Computed values

1. CaPdPt3B (P6/mmm): DFT (r2SCAN) highest NQR line (B) 0.255 MHz
2. La2Ni4GaAs3 (P-4m2): DFT (r2SCAN) mean interband ε2 from 800 to 2500 nm 23
3. ferroelectric rubidium dihydrogen phosphate (Fdd2), evaluated at temperature T = 300 K: DFT (r2SCAN) frequency below which heat is carried (50%) 45 cm-1, frequency below which heat is carried (90%) 207 cm-1
4. KCeCu2F8 (I422): r²SCAN+U electrons per atom (filled shells, Cu 3d) 9.2, band centre from the valence band top (filled shells, Cu 3d) -3.23 eV, electrons per atom (filled shells, F 2p) 5.6, band centre from the valence band top (filled shells, F 2p) -5.28 eV
5. MgS2O6F2 (P-3): r²SCAN+rVV10 rms displacement along one axis at 0 K (Mg) 0.055 Å, rms displacement along one axis at 0 K (S) 0.046 Å, rms displacement along one axis at 0 K (O) 0.066 Å, rms displacement along one axis at 0 K (F) 0.070 Å
6. InCmBr6 (C2): r²SCAN+rVV10 mean electron mass 0.89 m_e
7. gray selenium: HSE06+D3 static permittivity 11.5; vs expt.: static permittivity = 8.5 (trigonal)
8. NbMnNi2 (P4/mmm): DFT (r2SCAN) mean Bader charge (Nb) 0.99 e, mean Bader charge (Mn) 0.21 e, mean Bader charge (Ni) -0.60 e
9. gold(111) (Fm-3m) deposited on Al2Ge2O7(11-1) (C2/c): r²SCAN+rVV10 (remark: this method failed a lab check: work of separation) work of separation 0.53 J/m²
10. K2NbSbO6 (Fm-3m), carriers: electrons: HSE06 with spin-orbit coupling where it matters, over all directions mean electron mass 0.35 m_e
11. ordered BaSe2.5S0.5 (C2): DFT-PBEsol hole mass (harmonic mean over directions) 0.498 m_e, highest zone-centre vibration of the computed cell 361.8 cm⁻¹
12. NaCeSe2 (R-3m): r²SCAN+rVV10 electron density of states mass 8.9 m_e, effective density of conduction states at 300 K 6.7e+20 per cm³, distance to the next conduction band of its spin 0.00 eV, distance to the conduction bottom of the other spin 0.19 eV, hole mass 38 m_e, hole density of states mass 23 m_e
13. Li4PuO4 (C2/m): r²SCAN shifted to the HSE06 gap onset of direct absorption at 1 per μm 3.93 eV, computed onset above band gap 0.40 eV, onset of direct absorption at 10 per μm 5.45 eV, direct absorption at 589 nm 0.00 per μm, efficiency of an ideal solar cell 0.5 μm thick by direct absorption 0.3 %
14. NbSeCl3 (P2/c): r²SCAN+rVV10 and r²SCAN electron Frohlich coupling 1.90, electron polaron binding 51 meV, electron polaron mass 2.4 m_e, hole Frohlich coupling 1.88, hole polaron binding 51 meV, hole polaron mass 2.5 m_e
15. Ba2Bi2O5 (P2_1/c), Bi_i center: hybrid DFT (HSE06) transition level above valence band (+3/+1) 1.72 eV, transition level below conduction band (+3/+1) 1.28 eV
16. ZrRuIr2 (P4/mmm): DFT (r2SCAN) interband ε2 (0.5 eV) 57, interband ε2 (0.75 eV) 51, interband ε2 (1 eV) 46, interband ε2 (1.25 eV) 44, interband ε2 (1.5 eV) 27, interband ε2 (2 eV) 22
17. TiIrAl3 (Pm-3m): DFT (r2SCAN) computed band gap with spin-orbit coupling 0.00 eV
18. Sr3CaSi4O12 (C2): diffusion Monte Carlo on cohesion (with LDA's fixed nodes) cohesive energy by diffusion Monte Carlo 6.217 eV per atom
19. LiYS2 (R-3m), electrons in the conduction band: HSE06 with spin–orbit coupling Seebeck coefficient at 300 K (doping 1e+18 per cm³) -514 μV/K, Seebeck coefficient at 300 K (doping 1e+19 per cm³) -317 μV/K, Seebeck coefficient at 300 K (doping 1e+20 per cm³) -139 μV/K, Seebeck coefficient at 300 K (doping 1e+21 per cm³) -36 μV/K
20. GaCrGeO6 (P42nm), at 600 K: r²SCAN+U cubic forces at classical thermal displacements percent of harmonic 20, four phonon percent of heat carrying phonons scattering 9, tunnelling percent of conductivity 19
21. NaGaO2 (R-3m): DFT (r2SCAN) bulk modulus 137 GPa
22. C8H11BO4 (P-1): r²SCAN+rVV10 electron density of states mass 5.4 m_e, effective density of conduction states at 300 K 3.2e+20 per cm³, distance to the next conduction band 0.19 eV, hole mass 5.1 m_e, hole density of states mass 7.4 m_e, effective density of valence states at 300 K 5e+20 per cm³
23. LiMnVF6 (P321), evaluated at temperature T = 300 K: r²SCAN+U cubic forces at classical thermal displacements percent of harmonic 20, four phonon percent of heat carrying phonons scattering 6, tunnelling percent of conductivity 23
24. MnCoIrSn (F-43m): DFT (r2SCAN) bulk modulus 184 GPa
25. MgCu2-type SrAl2 (Fd-3m), (111) surface plane: DFT (r2SCAN) work function 2.22 eV
26. ordered Zr1.5Ti0.5NbSb (I4mm): N12 volume 19.7 Å³/atom
27. CoOF (cobalt oxyfluoride) (P4_12_12), udud magnetic order: mTASK largest spin moment on one atom 2.960 μB
28. Y2Ni4GaSn3 (P-4m2): DFT (r2SCAN) density 7.61 g/cm³
29. K2PO3F (Pnma), (001) surface, ending in K over 2 O, from the bulk band edges: hybrid DFT (HSE06) surface electron affinity -0.33 eV
30. Cu2CdSiSeS3 (Cm): DFT (r2SCAN) mean Bader charge (Cu) 0.51 e, mean Bader charge (Cd) 0.93 e, mean Bader charge (Si) 2.51 e, mean Bader charge (Se) -0.97 e, mean Bader charge (S) -1.16 e
31. Fe4Mo3O14 (P42/mcm): r²SCAN+U, by a search for non-collinear orders net moment with spins free to turn 5.03 μB per formula unit
32. Hg2SiTe4 (Aem2): DFT-PBEsol energy of formation -0.05 eV/atom